1. ZrTi5Ga2N2 [Amm2]: DFT (PBEsol) heat of formation -1.16 eV per atom
2. tetragonal BaZrAs [P4/nmm, #129]: r²SCAN+rVV10 heat of formation -1.02 eV per atom
3. hexagonal ScRhAl [P-62m, #189]: DFT (r2SCAN) heat of formation -0.93 eV per atom
4. trigonal Nb2Mo2Se5Te3 [P3m1, #156]: hybrid DFT (HSE06) (remark: doubtful: it includes the strain energy of another functional's geometry) heat of formation -0.67 eV per atom
5. trigonal BaSrRh2O6 [P3m1, #156]: SevenNet-l3i5 (machine-learned potential) heat of formation -1.60 eV per atom
6. monoclinic Tl2Hg3S4 [C2/c, #15]: HSE06, corrected for spin-orbit coupling heat of formation -0.27 eV per atom
7. SnV2O7 [Pa-3]: DFT (r2SCAN) heat of formation -2.30 eV per atom
8. tetragonal ZrNb2Al2 [P4/mbm, #127]: DFT (r2SCAN) heat of formation -0.37 eV per atom
9. monoclinic Ca3In2Sn4 [C2/m, #12]: DFT (r2SCAN) heat of formation -0.49 eV per atom
10. KTmCdBr6 [P-31c]: r²SCAN+rVV10 heat of formation -1.73 eV per atom
11. trigonal BaPb3O4 [P-3m1, #164]: r²SCAN+rVV10 heat of formation -1.58 eV per atom
12. cubic Y4Co7Sn6 [Im-3m, #229]: DFT (r2SCAN) heat of formation -0.28 eV per atom